First-principles data

compound & space group & functional & result \\
\hline
La$_{3}$Ga$_{2}$Si$_{2}$ (lanthanum gallium silicide) & C2/m & r2SCAN meta-GGA & La 5d partial density of states at the Fermi level per eV per La atom 0.67; La 4f partial density of states at the Fermi level per eV per La atom 0.055; Ga 4s partial density of states at the Fermi level per eV per Ga atom 0.015; Ga 4p partial density of states at the Fermi level per eV per Ga atom 0.13; Si 3p partial density of states at the Fermi level per eV per Si atom 0.14 \\
Sr-La-Zn compound Sr$_{2}$LaZn$_{2}$ & P4/mbm & r2SCAN meta-GGA & Sr 4d partial density of states at the Fermi level per eV per Sr atom 0.69; La 5d partial density of states at the Fermi level per eV per La atom 1.29; La 4f partial density of states at the Fermi level per eV per La atom 0.16; Zn 3d partial density of states at the Fermi level per eV per Zn atom 0.006 \\